DFT results

1. Sr3AuIn3Ge2 in P-62m, hexagonal: r²SCAN states at the Fermi level 0.21 per eV per atom
2. YGaGe in P2/c, monoclinic, periodic 2/2 multilayer: r²SCAN mean distance from Ge to its 3 nearest neighbours 2.516 Å, mean distance from Ga to its 3 nearest neighbours 2.492 Å
3. wolframite-type indium vanadate in P2/c, monoclinic, neutral Vac_{V} center, V-rich limit: r²SCAN unrelaxed formation energy 16.93 eV, change of net moment 1 μB
4. cubic TaN(100) on top of rhombohedral Al2O3(01-12): r2SCAN+rVV10 shortest distance across 1.96 Å, interface dipole -0.750 eV
5. Cs3NaS in Pm-3m, cubic, with the lattice vectors of Cs3NaSe: HSE theoretical smallest direct gap 0.914 eV
6. perovskite holmium cobaltite: r2SCAN+U electron mass (along c) 0.96 m_e, electron mass (along a) 0.97 m_e, electron mass (along b) 13 m_e
7. Cr5Ga in Cmmm, orthorhombic: r²SCAN site moments (Ga) -0.06 μB
8. BaRhIrAs2 in I-4m2: r²SCAN states at the Fermi level 0.53 per eV per atom
9. CrCoSi in Pnma, orthorhombic: r²SCAN formation energy -0.38 eV per atom
10. Pd2Ag3Au6 in C2/m, monoclinic: r²SCAN mean Bader charge (Pd) 0.00 e, mean Bader charge (Ag) 0.25 e, mean Bader charge (Au) -0.13 e
11. Mn2VO3(PO4) in Cm, monoclinic: r2SCAN+U formation energy -2.41 eV per atom
12. Al5N2P2Sb in R3m, rhombohedral, under uniaxial strain of +0.75% in the [11-20] direction: GGA-PBEsol (remark: without LO-TO splitting) highest zone-center phonon frequency 697 cm⁻¹
13. V2RhPt3 in Pmm2, orthorhombic: r²SCAN formation energy -0.54 eV per atom
14. PbAlF5 in I4/m, tetragonal: r2SCAN shifted to the HSE06 gap + spin-orbit coupling refractive index at 589 nm (across c) 1.64, refractive index at 589 nm (along c) 1.66
15. Sr4Hf3O10 in I4/mmm, tetragonal: r²SCAN formation energy -3.54 eV per atom
16. bixbyite In2O3 in Ia-3, Al on In's site next to Si on In's site: HSE (remark: the host may rearrange around Al_In–Si_In(+3)) transition level above valence band (+3/+2) 0.22 eV, transition level below conduction band (+3/+2) 2.38 eV
17. MnFeCo2Ge2 in Pmc21, 1 + 1 superlattice: MACE-MPA-0 (machine-learned potential) shear modulus (Hill average) 45.18 GPa, Young's modulus (Hill average) 122.7 GPa, highest zone-centre vibration of the computed cell 298.8 cm⁻¹, Poisson's ratio (Hill average) 0.357, longitudinal speed of sound in a polycrystal 5.020 km/s, transverse speed of sound in a polycrystal 2.365 km/s
18. (100) calcium oxalate surface in Pmna, orthorhombic, top layer 2 O, then C: r²SCAN outer atoms move out from slab middle (O) -0.07 Å
19. molybdenum tetrabromide in C2/m, monoclinic, neutral V_{Br} center (site 2 of 3), supercell size: 30 atoms: DFT-LDA (remark: doubtful: the moment doesn't fit the electron count, so bands are partly filled on this k-mesh) net spin moment of the cell 2.256 μB, largest spin moment on one atom 0.386 μB
20. HfTaNbAu in F-43m, cubic: HSE lowest optical phonon at the zone centre (negative if imaginary) 120.4 cm⁻¹
21. CrPd3Pt4 in I4/mmm, tetragonal: r²SCAN electrons per atom (filled shells, Cr 3d) 4.8, band centre from the Fermi level (filled shells, Cr 3d) -2.10 eV, electrons per atom (filled shells, Pd 4d) 9.2, band centre from the Fermi level (filled shells, Pd 4d) -2.88 eV, electrons per atom (filled shells, Pt 5d) 8.9, band centre from the Fermi level (filled shells, Pt 5d) -3.32 eV
22. MnNb2O6 in Pbcn, (211) surface: r²SCAN surface energy 1.01 J/m²
23. PdPtAg2 in R3m, rhombohedral: r²SCAN absorption of a small sphere in water (400 to 700 nm) 21 μm²/μm³, absorption of a small sphere in water (700 to 1350 nm) 4.7 μm²/μm³
24. InCdGaF6 in P312, trigonal: PET-MAD-S 1.6 (machine-learned potential) shear modulus (Hill average) 9.01 GPa, Young's modulus (Hill average) 24.95 GPa, elastic constant C11 71.63 GPa, elastic constant C12 53.60 GPa, elastic constant C13 24.90 GPa, elastic constant C33 30.94 GPa
25. MnAl2Si in P6_3/mmc, hexagonal, Fe_{Al} center, substitution level 1/16: mBEEF (remark: doubtful) density of states within about 0.4 eV of the Fermi level 0.433 states/eV per atom, spin polarisation near the Fermi level -10.59 %, net spin moment of the cell 4.969 μB, largest spin moment on one atom 2.569 μB
26. YPSe4 in P-1, triclinic: optB86b-vdW barrier to sliding 8.00 meV/Å²
27. SmFe2Ge2 in I4/mmm, tetragonal: r²SCAN field gradient Vzz (Fe) -0.53 ×10²¹ V/m², field gradient's asymmetry (Fe) 0.00, field gradient Vzz (Ge) 7.44 ×10²¹ V/m², field gradient's asymmetry (Ge) 0.00, quadrupole coupling size (Ge) 35.3 MHz, highest NQR line (Ge) 5.88 MHz
28. C19H17NO3 in P-1, triclinic: r2SCAN+rVV10 mean Bader charge (C) 0.19 e, mean Bader charge (H) 0.08 e, mean Bader charge (O) -1.21 e, mean Bader charge (N) -1.31 e
29. ordered InP0.5As0.25Sb0.25 in I-4, tetragonal: GGA-PBEsol formation energy -0.15 eV per atom
30. Ta2W2Cu in I4/mmm, tetragonal: HSE density of states within about 0.2 eV of the Fermi level 0.502 states/eV per atom
31. ScTiMo4 in F-43m, cubic, with the lattice vectors of ScHfMo4: SOGGA density of states within about 0.2 eV of the Fermi level 0.791 states/eV per atom
32. halite (sodium chloride), T = 300 K: r²SCAN cubic forces at classical thermal displacements percent of harmonic 28, four phonon percent of heat carrying phonons scattering 31, tunnelling percent of conductivity 3